DFT results

amorphous Hf45Al26Zr22Ti7 oxide; r2SCAN+rVV10 (remark: a learned potential made the glass); c$_{v}$ (harmonic, 500 K): 0.446 kJ/(kg K); c$_{v}$ (harmonic, 600 K): 0.463 kJ/(kg K)
amorphous Zr67Al33 oxynitride with 49% N; r2SCAN+rVV10 (remark: a learned potential made the glass); c$_{v}$ (harmonic, 500 K): 0.585 kJ/(kg K); c$_{v}$ (harmonic, 600 K): 0.608 kJ/(kg K)
amorphous Zr37La36Hf27 oxynitride with 30% N; r2SCAN+rVV10 (remark: a learned potential made the glass); c$_{v}$ (harmonic, 100 K): 0.149 kJ/(kg K); c$_{v}$ (harmonic, 150 K): 0.216 kJ/(kg K); c$_{v}$ (harmonic, 200 K): 0.266 kJ/(kg K); c$_{v}$ (harmonic, 250 K): 0.301 kJ/(kg K); c$_{v}$ (harmonic, 300 K): 0.327 kJ/(kg K); c$_{v}$ (harmonic, 400 K): 0.358 kJ/(kg K)
amorphous WO3; r2SCAN+rVV10 (remark: a learned potential made the glass; the cells have voids); c$_{v}$ (harmonic, 100 K): 0.144 kJ/(kg K); c$_{v}$ (harmonic, 150 K): 0.203 kJ/(kg K); c$_{v}$ (harmonic, 200 K): 0.248 kJ/(kg K); c$_{v}$ (harmonic, 250 K): 0.282 kJ/(kg K); c$_{v}$ (harmonic, 300 K): 0.309 kJ/(kg K); c$_{v}$ (harmonic, 400 K): 0.347 kJ/(kg K)
amorphous Al74Sr26 oxide; r2SCAN+rVV10 (remark: a learned potential made the glass); c$_{v}$ (harmonic, 100 K): 0.238 kJ/(kg K); c$_{v}$ (harmonic, 150 K): 0.367 kJ/(kg K); c$_{v}$ (harmonic, 200 K): 0.474 kJ/(kg K); c$_{v}$ (harmonic, 250 K): 0.561 kJ/(kg K); c$_{v}$ (harmonic, 300 K): 0.629 kJ/(kg K); c$_{v}$ (harmonic, 400 K): 0.723 kJ/(kg K)
germanium-antimony-tellurium-sulfur glass (20 at.% Ge, 5 at.% Sb, 27 at.% Te and 48 at.% S); r2SCAN+rVV10 (remark: a learned potential made the glass); c$_{v}$ (harmonic, 100 K): 0.215 kJ/(kg K); c$_{v}$ (harmonic, 150 K): 0.265 kJ/(kg K); c$_{v}$ (harmonic, 200 K): 0.295 kJ/(kg K); c$_{v}$ (harmonic, 250 K): 0.313 kJ/(kg K); c$_{v}$ (harmonic, 300 K): 0.324 kJ/(kg K); c$_{v}$ (harmonic, 400 K): 0.336 kJ/(kg K)
amorphous Ge10Te60Se30; r2SCAN+rVV10 (remark: a learned potential made the glass); c$_{v}$ (harmonic, 100 K): 0.183 kJ/(kg K); c$_{v}$ (harmonic, 150 K): 0.206 kJ/(kg K); c$_{v}$ (harmonic, 200 K): 0.216 kJ/(kg K); c$_{v}$ (harmonic, 250 K): 0.221 kJ/(kg K); c$_{v}$ (harmonic, 300 K): 0.224 kJ/(kg K); c$_{v}$ (harmonic, 400 K): 0.228 kJ/(kg K)
B$_{7}$N$_{3}$ glass (3.190 g/cc); r2SCAN+rVV10 (remark: a learned potential made the glass; the glass is under strong stress); c$_{v}$ (harmonic, 500 K): 1.40 kJ/(kg K); c$_{v}$ (harmonic, 600 K): 1.56 kJ/(kg K)
amorphous In90Si10 oxide; r2SCAN+rVV10 (remark: a learned potential made the glass); c$_{v}$ (harmonic, 500 K): 0.436 kJ/(kg K); c$_{v}$ (harmonic, 600 K): 0.450 kJ/(kg K)
Si$_{20.1}$La$_{12.9}$Al$_{2.9}$O$_{64}$ glass; r2SCAN+rVV10 (remark: a learned potential made the glass); c$_{v}$ (harmonic, 100 K): 0.205 kJ/(kg K); c$_{v}$ (harmonic, 150 K): 0.300 kJ/(kg K); c$_{v}$ (harmonic, 200 K): 0.376 kJ/(kg K); c$_{v}$ (harmonic, 250 K): 0.436 kJ/(kg K); c$_{v}$ (harmonic, 300 K): 0.485 kJ/(kg K); c$_{v}$ (harmonic, 400 K): 0.555 kJ/(kg K)
Al$_{20.6}$Sr$_{13.2}$Ti$_{7.4}$O$_{58.8}$ glass; r2SCAN+rVV10 (remark: a learned potential made the glass); c$_{v}$ (harmonic, 100 K): 0.244 kJ/(kg K); c$_{v}$ (harmonic, 150 K): 0.364 kJ/(kg K); c$_{v}$ (harmonic, 200 K): 0.460 kJ/(kg K); c$_{v}$ (harmonic, 250 K): 0.535 kJ/(kg K); c$_{v}$ (harmonic, 300 K): 0.593 kJ/(kg K); c$_{v}$ (harmonic, 400 K): 0.672 kJ/(kg K)
Al$_{25.5}$Y$_{10.3}$Sr$_{5.3}$O$_{58.9}$ glass; r2SCAN+rVV10 (remark: a learned potential made the glass); c$_{v}$ (harmonic, 500 K): 0.716 kJ/(kg K); c$_{v}$ (harmonic, 600 K): 0.747 kJ/(kg K)
Al$_{17.5}$P$_{10.7}$B$_{7.5}$O$_{64.3}$ glass; r2SCAN+rVV10 (remark: a learned potential made the glass); c$_{v}$ (harmonic, 500 K): 1.01 kJ/(kg K); c$_{v}$ (harmonic, 600 K): 1.08 kJ/(kg K)
Si:H glass (35 at.% H, 1.953 g/cc); r2SCAN+rVV10 (remark: a learned potential made the glass; the alloy has partly unmixed); c$_{v}$ (harmonic, 500 K): 1.05 kJ/(kg K); c$_{v}$ (harmonic, 600 K): 1.11 kJ/(kg K)
Si$_{29.3}$Al$_{12.6}$O$_{19.2}$N$_{38.9}$ glass; r2SCAN+rVV10 (remark: a learned potential made the glass); c$_{v}$ (harmonic, 100 K): 0.189 kJ/(kg K); c$_{v}$ (harmonic, 150 K): 0.346 kJ/(kg K); c$_{v}$ (harmonic, 200 K): 0.489 kJ/(kg K); c$_{v}$ (harmonic, 250 K): 0.613 kJ/(kg K); c$_{v}$ (harmonic, 300 K): 0.717 kJ/(kg K); c$_{v}$ (harmonic, 400 K): 0.870 kJ/(kg K)